Computed values

Within r²SCAN, Sr6NiAu2 (R-3) is found to have a resistivity × MFP, worst axis of 40.7 ×10⁻¹⁶ Ω m² and a spin polarization P of the electric current of 2 %. MgZrAu4 (C2/m) was studied in r²SCAN, where its lightness in the CIE L*a*b* color space equals 76, its redness (a*) equals -2, its CIELAB yellow-blue coordinate b* equals 3 and its colour coordinate C* (CIELAB) equals 4. Rb2SeCl4 (I4/mmm) was studied in r2SCAN+rVV10, where its ΔE_hull equals 44 meV/atom, its E_coh per atom equals 2.89 eV/atom and its theoretical density equals 2.91 g/cm^3. Within r2SCAN + SOC, tetragonal Sc₂FeAu (P4/mmm, tetragonal) is found to have an orbital moment μ_L of Au for spins parallel to the c axis of 0.008 μ_B and an Au orbital moment for magnetization along the a axis of 0.016 μ_B.